| Formula | Space group | System | Method | Remark | Result | lab value |
|---|---|---|---|---|---|---|
| BN | - | Si migration by the interstitial mechanism, zinc-blende, charge +2 | RPA+ on r2SCAN's orbitals | this method missed its lab check | migration barrier (in all three dimensions) 4.53 eV | - |
| CaLaSi | Pnma | - | r²SCAN | - | electrons per atom (filled shells, La 5d) 2.2; band centre from the Fermi level (filled shells, La 5d) -1.45 eV; electrons per atom (filled shells, La 4f) 0.1; band centre from the Fermi level (filled shells, La 4f) -1.14 eV; electrons per atom (filled shells, Si 3p) 3.6; band centre from the Fermi level (filled shells, Si 3p) -1.61 eV | - |
| Y2NiPdGa | Imm2 | - | r²SCAN | - | volume 19.6 Å³ per atom | - |
| Rh4Sn3P | Pm | - | r²SCAN | - | plasma frequency 3.88 eV; rms Fermi velocity 4.64 ×10⁵ m/s; resistivity times mean free path 16.8 ×10⁻¹⁶ Ω m²; lowest plasma frequency 2.21 eV; highest plasma frequency 5.21 eV; resistivity times mean free path along best axis 10.5 ×10⁻¹⁶ Ω m² | - |
| CrPt6Sn | P4/mmm | - | r²SCAN | - | log moment slope with log volume 0.57; hydrostatic bulk modulus 227 GPa | - |
| AlCO4 | P-1 | - | r2SCAN+rVV10 | - | density 2.36 g/cm³; energy above competing phases 40 meV/atom; cohesive energy 5.87 eV/atom | - |
| Ti6C2O3N | C2/m | - | r²SCAN | - | field gradient Vzz (C) 0.25 ×10²¹ V/m²; field gradient's asymmetry (C) 0.04; field gradient Vzz (N) 0.70 ×10²¹ V/m²; field gradient's asymmetry (N) 0.07; quadrupole coupling size (N) 0.344 MHz; highest NQR line (N) 0.264 MHz | - |
| YPt2In | P21/m | - | r²SCAN | - | states at the Fermi level 0.43 per eV per atom | - |
| (11-20) MgCu2 surface | P63/mmc | - | r²SCAN | - | surface energy 1.41 J/m² | - |
| ε-indium(II) selenide | - | for T = 300 K | r2SCAN+rVV10 | - | median free path (heat carriers) 84 nm; median speed (heat carriers) 1.6 km/s; median lifetime (heat carriers) 44 ps | - |
| ordered Hf0.75Zr0.25O2 | I-42m | - | PBEsol+U | - | volume 11.0 Å³ per atom | - |
| La4BiSb2Te | P2/m | - | r2SCAN+rVV10 | - | permittivity at 633 nm (ε1) 10; permittivity at 633 nm (ε2) 8.7 | - |
| CaGa2VO6 | C2/c | - | r2SCAN+U | - | electron mass (along c) 4.6 m_e | - |
| VPt | P4/mmm | -2% uniaxial strain along [001] | PET-OMat-S (machine-learned potential) | without LO-TO splitting | highest zone-center phonon frequency 221 cm⁻¹ | - |
| SrAu8Al4 | I4/mmm | - | r²SCAN | - | states at the Fermi level per eV per atom of its element (Sr 4d) 0.49; states at the Fermi level per eV per atom of its element (Au 5d) 0.10; states at the Fermi level per eV per atom of its element (Al 3p) 0.34 | - |
| (001) CaP4 surface | P21/c | half a layer of Ca termination above P | r²SCAN | - | tensile surface stress averaged over directions 0.8 N/m | - |
| AgInAl4Se8 | C2 | - | r2SCAN+rVV10 and r2SCAN | signs depend on the cell's orientation | piezoelectric stress coefficient (e34) -0.17 C/m²; piezoelectric stress coefficient (e36) -0.08 C/m² | - |
| Pt5Ni7 | C2/m | (001) surface, 11.0 Å film | HISS | doubtful: it includes the strain energy of another functional's geometry | surface energy 1.89 J/m² | - |
| RbMnGeBr5 | C2/c | - | HSE06 | - | sizes of the largest moments within atomic spheres (Mn) 4.43 μB | - |
| InTe | Fm-3m | - | r2SCAN+rVV10 | - | formation energy -0.39 eV per atom | InTe (I4/mcm): formation enthalpy = -17.2 kcal/mol (298 K) |
| Li4TlBiO6 | C2 | - | r²SCAN | - | electron mass (at 8° from [101]) 0.41 m_e; electron mass (along b) 0.42 m_e; electron mass (at 6° from [10−1]) 0.46 m_e | - |
| ordered ZrPdCuIn0.5Ga0.5 | P-4m2 | - | r²SCAN | - | mean Bader charge (Zr) 1.60 e; mean Bader charge (Pd) -1.15 e; mean Bader charge (Cu) -0.49 e; mean Bader charge (In) 0.05 e; mean Bader charge (Ga) 0.03 e | - |
| Fm-3m BaS(100) covered by P63/mmc Nd(0001) | - | - | r2SCAN+rVV10 | - | shortest distance across 2.85 Å; interface dipole 1.21 eV | - |
| Li4ZnMnO6 | C2 | - | r2SCAN+U | - | electron density of states mass 8.9 m_e; effective density of conduction states at 300 K 6.7e+20 per cm³; distance to the next conduction band of its spin 0.01 eV; hole mass 2.1 m_e; hole density of states mass 4.7 m_e; effective density of valence states at 300 K 2.5e+20 per cm³ | - |
| ScHfIrCu | F-43m | - | MACE-MPA-0 (machine-learned potential) | - | lowest optical phonon at the zone centre (negative if imaginary) 72.95 cm⁻¹ | - |
| LaPS | Pnma | - | Boltzmann equation in r2SCAN | - | share of the lattice thermal conductivity that is tunnelling between modes at 300 K by the Boltzmann equation in r2SCAN 2.84 %; ratio of the best direction's lattice thermal conductivity to the worst's at 300 K by the Boltzmann equation in r2SCAN 2.53; lattice thermal conductivity in r2SCAN at 300 K in the worst direction 2.93 W/(m K); mean width of the phonons, as a share of their frequency, at 300 K by the Boltzmann equation in r2SCAN 1.02 %; mean lattice thermal conductivity at 300 K by the Boltzmann equation in r2SCAN 5.13 W/(m K) | - |
| Mo3C2 | C2/m | - | phonons alone in r2SCAN, at 300 K | - | mean free path of electrons at 300 K in r2SCAN 1.5 nm | - |
| NaCa3IrO6 | R-3c | - | r2SCAN shifted to the HSE06 gap | - | calculated onset above band gap 0.01 eV; onset of direct absorption at 10 per μm 1.42 eV; efficiency of an ideal solar cell 0.5 μm thick by direct absorption 30.4 % | - |
| C7H3ClN2O2 | P-1 | at a pressure of 4.5 GPa | LDA | doubtful | hole mass (harmonic mean over directions) 2.663 m_e | - |
| beta-B2O3 | Cmc21 | - | HSE06 | - | calculated least direct gap 10.89 eV; calculated band gap with spin-orbit coupling 10.64 eV | B2O3 (amorphous): optical gap = 7.2 eV |
| amorphous Si30B6C50H14 (at.%, mass density 2.181 g cm⁻³) | - | - | r2SCAN+rVV10 | a learned potential made the glass | Cahill-Pohl minimum thermal conductivity at 300 K 1.5 W/(m K); Cahill-Pohl minimum thermal conductivity at high temperature 2.2 W/(m K); longitudinal speed of sound 9.26 km/s; transverse speed of sound 5.69 km/s | - |
| Ba2RhCu2 | R-3m | - | r2SCAN+rVV10 | - | absorption of a small sphere in water (400 to 700 nm) 25 μm²/μm³; absorption of a small sphere in water (700 to 1350 nm) 9.8 μm²/μm³ | - |